Compound  Symmetry  System  Theory  Energy of adsorption of CO (GGA-RPBE) [eV]
Ti3Rh2Cd3  P-62m  (10-10) surface  RPBE  -1.95
Ca2Ni3Ga5  No. 72  (001) surface plane, slab: large  RPBE  -1.55